Task: estimate the r2SCAN result for ZrGeTe (#129).
Answer: crystallographic density D_x 6.76 g/cm3, E_hull (compound itself excluded from the hull) -49 meV/atom, E_coh 4.84 eV atom⁻¹ and DOS at the Fermi level 0.22 per eV per atom
In experiments on it, the density is 7.51 g/cm³ (tetragonal, directly measured, not X-ray).

Q: What does G₀W₀@r²SCAN give for LuAl(BO3)2 (#5)?
A: The minimum direct gap from r²SCAN-based G₀W₀ is 8.04 eV and the minimum direct gap minus fundamental gap from G0W0 on top of r2SCAN is 0.23 eV.

Q: What does HSE06 give for Li4Ti3O8 (#22)?
A: The computed energy band gap is 3.58 eV.

Q: What does mBJ give for RbLaO2 (#166)?
A: The computed energy band gap is 4.90 eV.

Task: estimate the r²SCAN+rVV10 result for K2TiNiH6 (P4/mmm) (remark: the magnetic order is undecided).
Answer: magnetic moment per atom 0.11 μB per atom

Q: What does PBE give for titanium monosulfide (#187)?
A: The modulus of elasticity in shear is 100 GPa and the modulus of elasticity is 243 GPa.

Task: estimate the r²SCANh result for RaTiO3 (#63).
Answer: average volume per atom 18.7 Å3/atom

Q: What does PBE+D3 give for hexagonal Li3P (P63/mmc) (+1% biaxial strain in the (11-20) plane)?
A: The computed energy band gap is 0.67 eV.

Q: What does r2SCAN give for LiSmSe2 (#141)?
A: The average volume per atom is 24.6 Å3/atom.

Q: What does GFN1-xTB (tight binding) give for ordered Si0.5Ge0.25Sn0.25 (#42) (-0.5% uniaxial strain along [010])?
A: The average volume per atom is 25.9 Å3/atom.

Task: estimate the r²SCAN+rVV10 result for CsAuO2 (#63).
Answer: magnetic moment per atom 0.00 μB per atom

Q: What does r2SCAN give for LiDyTi2O6 (#146)?
A: The heat of formation is -3.32 eV atom⁻¹.

Task: estimate the r2SCAN result for Nb2PtC (#194).
Answer: magnetic moment per atom 0.00 μB per atom

Q: What does PBE+SOC give for WTaGe2Si2 (#123)?
A: The density of states N(E) averaged over approximately E_F ± 0.2 eV is 0.239 states/eV per atom.

Q: What does r2SCAN give for Sc2Zr3Si3 (#193)?
A: The crystallographic density D_x is 4.87 g/cm3, the E_hull (compound itself excluded from the hull) is 15 meV/atom, the E_coh is 5.73 eV atom⁻¹ and the DOS at the Fermi level is 0.39 per eV per atom.

Q: What does r2SCAN give for Ba2CaH6 (#164)?
A: The crystallographic density D_x is 3.66 g/cm3 and the E_coh is 2.84 eV atom⁻¹.

Task: estimate the HSE06@PBE result for bismuth oxyselenide (#139) (+0.75% biaxial strain in the (001) plane).
Answer: computed E_g^dir 2.162 eV

Q: What does r2SCAN give for TaCr2C2 (#63)?
A: The crystallographic density D_x is 9.40 g/cm3, the E_coh is 6.11 eV atom⁻¹ and the DOS at the Fermi level is 0.614 per eV per atom.

Q: What does r2SCAN give for LaGdN2 (#166)?
A: The crystallographic density D_x is 7.92 g/cm3, the E_hull (compound itself excluded from the hull) is 29 meV/atom and the E_coh is 6.00 eV atom⁻¹.

Q: What does r2SCAN give for BaGe(AsO4)2 (#12)?
A: The crystallographic density D_x is 4.82 g/cm3, the E_hull (compound itself excluded from the hull) is -2 meV/atom and the E_coh is 4.76 eV atom⁻¹.

Q: What does PBE give for FeTi2S4 (001) (#12) (15.0 Å film) (remark: doubtful)?
A: The density of states N(E) averaged over approximately E_F ± 0.2 eV is 0.562 states/eV per atom.

Q: What does PBE give for DyMg3 (#225)?
A: The B_0 is 41 GPa.

Task: estimate the PBEsol result for ordered Hg0.5Zn0.5Se (#160).
Answer: cell length a 4.154 Å, cell parameter along the c axis 20.53 Å, crystallographic density D_x 6.883 g/cm3 and ⟨d_NN⟩ 2.499 Å

Q: What does PBEsol give for low-pressure magnesium boron nitride?
A: The crystallographic density D_x is 2.40 g/cm3.
As measured, it has a density of 2.39 g/cm³ (hexagonal, Mg3BN3(I), low-pressure phase).